First-principles data

We ran PET-OMat-S (machine-learned potential) on CuPt-ordered In2SbAs and found that its unit cell volume (hexagonal axes, 12 atoms) is 397.0 Å³. When AuGaS2 (R-3m) is calculated with DFT-PBEsol, the cell volume V (hexagonal axes, Z = 3) is 237.5 Å³ and the volume per atom is 19.79 Å³. We ran LAK on monoclinic thorium dicarbide and found that its unit cell volume is 194.6 Å³ and its number of atoms in the cell is 12. We ran DFT-HSE06 on CN (Pnnm) and found that its volume of the conventional unit cell is 48.63 Å³ and its number of formula units Z is 4. When Na2Ba9Ni4O18 (P321) is calculated with DFT-r2SCAN, the unit cell volume is 986.0 Å³, the number of atoms in the cell is 66 and the volume per atom is 14.94 Å³. We ran DFT (LDA) on Ba2CdAs2 (Cmc21) and found that its cell volume V (20 atoms) is 613.8 Å³. We ran revTPSS on CdZnTe2 (R3m) and found that its volume of the unit cell (hexagonal axes, 12 atoms) is 380.9 Å³. When GaSb3O6 (P-3) is calculated with r²SCAN+rVV10, the unit-cell volume is 354.2 Å³, the number of formula units Z is 2 and the volume per atom is 17.71 Å³. When In3AsSb2 (P-3m1) is calculated with PET-OMAD-S (machine-learned potential), the conventional cell volume (12 atoms) is 309.2 Å³ and the volume per atom is 25.77 Å³. When CaCu2Si2 (I4/mmm) is calculated with DFT-r2SCAN, the cell volume V is 160.5 Å³ and the number of atoms in the cell is 10. We ran DFT-PBEsol on Y3Sc2GaN6 (P4/mmm) and found that its volume of the unit cell is 152.3 Å³, its number of atoms in the cell is 12 and its volume per atom is 12.69 Å³. When CoPd2Ni3As3 (Amm2) is calculated with DFT-r2SCAN, the unit cell volume is 236.3 Å³ and the number of formula units Z is 2. We ran PBE+D3 on rubidium hexaiodostannate(IV) (Fm-3m) and found that its unit cell volume is 1638 Å³ and its number of formula units Z is 4. We ran DFT-r2SCAN on Cd2PtO4 (Pbam) and found that its unit cell volume (14 atoms) is 171.5 Å³. We ran r²SCAN+rVV10 on GdIn10GaGe6Te36 (P1) and found that its unit cell volume is 2026 Å³ and its number of formula units Z is 1. We ran DFT-r2SCAN on CdSn4S5 (I4/mmm) and found that its volume of the conventional unit cell is 496.4 Å³, its number of atoms in the cell is 20 and its volume per atom is 24.82 Å³. We ran PET-MAD-S 1.6 (machine-learned potential) on SrCuZn (P4/nmm) and found that its volume of the conventional unit cell (Z = 2) is 141.0 Å³. When erbium trichloride (C2/m) is calculated with PET-OMat (a learned potential that was trained on PBE), at its own relaxed structure and not DFT's, the unit cell volume (Z = 4) is 564.5 Å³. When SmPd2Si (Pnma) is calculated with DFT-r2SCAN, the unit-cell volume is 289.1 Å³, the number of formula units Z is 4 and the volume per atom is 18.07 Å³. When ScRuGa (Cmcm) is calculated with WC, the volume of the unit cell is 197.1 Å³ and the number of atoms in the cell is 12. We ran DFT (LDA) on white tin (elemental tin) and found that its unit cell volume is 104.2 Å³ and its number of atoms in the cell is 4. When YWMnSi2 (I-4m2) is calculated with DFT-r2SCAN, the volume of the unit cell (10 atoms) is 170.4 Å³. When ScMnPb (P4/nmm) is calculated with MACE-MPA-0 (machine-learned potential), the unit cell volume is 129.7 Å³ and the number of formula units Z is 2. When Ge2SnS2Se (Imm2) is calculated with DFT-PBEsol, the unit cell volume is 258.7 Å³, the number of atoms in the cell is 12 and the volume per atom is 21.56 Å³.